When As2O5(100) (P2_12_12_1) grown on MgGeAs2(001) (I-42d) is calculated with r2SCAN+rVV10 with HSE06 band edges, the VBO (film − the substrate) is -3.26 eV and the CBO (film − the substrate) is -0.98 eV. We ran r2SCAN+rVV10 with HSE06 band edges on BaCO3(100) (Pnma) grown on InSb(111)A (F-43m) and found that its VBO (film − the substrate) is -3.09 eV and its CBO (film − the substrate) is 3.08 eV. When CdS(110) (F-43m) grown on RuSe2(100) (Pa-3), coincidence cell 2 is calculated with r2SCAN+rVV10 with HSE06 band edges, the VBO (film − the substrate) is -0.382 eV and the CBO (film − the substrate) is 0.502 eV. We ran r2SCAN+rVV10 with HSE06 band edges on R-3m GeSb2Te4(0001) on P-3m1 HfS2(0001) and found that its VBO (film − the substrate) is 1.64 eV.